Simulation summary

[r2SCAN+rVV10] Sc₃C₂ (P-3m1), 15 GPa: calculated bandgap = 0.00 eV
[PBEsol] Ba2SrCa (F-43m) (remark: doubtful): average Fermi velocity = 2.055 10⁵ m/s
[r2SCAN] DyFeB₄ (Pbam) (remark: metallic, and in good metals electrons carry most of the heat): ratio of bulk modulus to shear modulus = 1.04, longitudinal sound velocity vL = 7.75 km/s, transverse sound velocity = 5.03 km/s, Debye-averaged speed of sound = 5.52 km/s, θD = 775 K, minimum phonon thermal conductivity = 2.2 W m-1 K-1
[r2SCAN] Hf2N (I41/amd) (remark: metallic, and in good metals electrons carry most of the heat): κe (Wiedemann–Franz, 300 K) = 15 W m-1 K-1, ratio of bulk modulus to shear modulus = 1.93, longitudinal sound velocity vL = 4.94 km/s, transverse sound velocity = 2.73 km/s, Debye-averaged speed of sound = 3.04 km/s, θD = 363 K, minimum phonon thermal conductivity = 0.93 W m-1 K-1
[r2SCAN+rVV10] Ag₂NpI₆ (R3): E_coh = 2.96 eV atom⁻¹, crystal density = 6.22 g/cm³, ΔEf with SOC = -0.730 eV atom⁻¹
[HSE06] MgInSbTe (Pmn2₁): calculated bandgap = 1.46 eV
[r2SCAN] Sc₄CoBi (C2/c): principal EFG component Vzz at the Co site = -2.43 ×10²¹ V/m², quadrupole asymmetry parameter for cobalt = 0.78, magnitude of the Co quadrupole coupling constant = 24.7 MHz, highest Co NQR frequency = 4.95 MHz, principal EFG component Vzz at the Bi site = 27.3 ×10²¹ V/m², quadrupole asymmetry parameter for bismuth = 0.23
[HSE06+D3] GaBrI2 (C2/m): softest optical mode frequency at q = 0 (negative if unstable) = 17.63 1/cm
[r2SCAN] Sc₃IrAg₂ (Cmmm): interband ε2 at 0.5 eV = 85, interband ε2 at 0.75 eV = 32, interband ε2 at 1 eV = 16, interband ε2 at 1.25 eV = 14, interband ε2 at 1.5 eV = 12, interband ε2 at 2 eV = 8.6
[mBJ] PbSn₂S₃ (Immm): calculated bandgap = 0.21 eV
[PBEsol] Sn₃GeSi (R3m), +1.8% [1-100]/[0001] shear strain: softest optical mode frequency at q = 0 (negative if unstable) = 28.28 1/cm
[r2SCAN] Lu2OCl4 (P42/n): bulk modulus B = 40 GPa
[r2SCAN+U] La2CoMnO6 (C2/m): average electron effective mass = 1.20 m_e
[r2SCAN with spin–orbit coupling] Ta₄FeNi (P4/mcc): anisotropy constant K = -5.07 MJ/m³, anisotropy energy E_ani = -3.0 meV per magnetic atom, spin magnetisation = 0.10 T
[r2SCAN] CaSiN₂ (P2₁/c): elastic stiffness C46 = -13.3 GPa
[r2SCAN+rVV10] TlTbS2 (R-3m), (0001) surface, ending in half a plane of Tl over S: surface energy σ = 0.33 J m-2
[r2SCAN] Zr₁₀In₃Sb₃ (P-62m): real part of the dielectric constant at a wavelength of 633 nm = 2.3, Im(ε) at 633 nm = 22
[r2SCAN] Mg₂ZrTiPt₄Bi₄ (I-4), in the Mg₂ZrTiNi₄Bi₄ lattice (remark: doubtful): calculated bandgap = 0.00 eV
[r2SCAN] SrCaSF₂ (I4mm), periodic 1/1 multilayer: orientationally averaged electronic relative permittivity εr,∞ = 3.508, directionally averaged long-wavelength refractive index = 1.873, birefringence Δn (ne − no) = -0.135
[r2SCAN] BaMgZrSe4 (P4/nbm), +2.4% biaxial strain in the (001) plane: softest optical mode frequency at q = 0 (negative if unstable) = 36.49 1/cm, orientationally averaged electronic relative permittivity εr,∞ = 4.484, directionally averaged long-wavelength refractive index = 2.117, birefringence Δn (ne − no) = -0.034
[LDA] Au3VSe4 (P-43m): volume = 25.6 Å3/atom
[r2SCAN, from the optical spectrum] Ag₅Si₂ (Cmcm): free-carrier plasma frequency ωp = 6.37 eV
[r2SCAN] tungsten-molybdenum metallic glass (55 at.% W and 45 at.% Mo) (remark: a learned potential made the glass): mass per unit volume = 14.688 g/cm³, CN_avg = 13.005, average bond length d_avg = 2.891 Å, E_form = 0.375 eV atom⁻¹
[r2SCAN+U and HSE06] Bi₂CuMnO₆ (C2): strongest IR peak position = 381 1/cm, integrated IR intensity (strongest peak) = 1368 km/mol, total infrared absorption intensity = 10616 km/mol, highest longitudinal-optic (LO) polar mode frequency = 651 1/cm
[HSE06] GaSbO₄ (I4₁md): calculated minimum direct band gap = 2.84 eV, calculated band gap including spin-orbit coupling = 2.84 eV, calculated minimum direct band gap with spin-orbit coupling = 2.84 eV
[r2SCAN+rVV10] Y₆InGe₂Se₃ (C2/m): CIELAB lightness L* = 67, a* (CIELAB colour) = 0.00, yellowness (b*) = 5, chroma C* = 5
[r2SCAN+rVV10] PrCd(110)/YPt₂(110): work per unit area to separate the interface into two free surfaces = 2.91 J m-2, d_min (film–substrate) = 2.71 Å, contact potential across the interface = -0.898 eV
[r2SCAN with HSE06 band edges] Sr₂CoTaO₆ (Fm-3m), interstitial H atom (Hᵢ): number of unpaired electrons per defect of charge +1 = 0.00, number of unpaired electrons per defect of charge 0 = 1
[r2SCAN] Ba3Mg2PuO9 (P-3m1): magnetization = 0.055 T, spin polarization at the Fermi level = -100 %
[r2SCAN+rVV10] LaAg(IO₃)₄ (Cc): ΔEf = -0.91 eV atom⁻¹
[HSE06] 2H-SiC (P63mc), interstitial C: ε(2+/+) − Ev = 0.77 eV, Ec − ε(2+/+) = 2.39 eV, ε(+/0) − Ev = 1.43 eV, Ec − ε(+/0) = 1.73 eV, ε(0/-) − Ev = 2.60 eV, Ec − ε(0/-) = 0.56 eV
[r2SCAN] Sc₅Ru₄Pd (P4/mmm): average net Bader charge per Sc atom = 1.50 e, average net Bader charge per Ru atom = -1.54 e, average net Bader charge per Pd atom = -1.33 e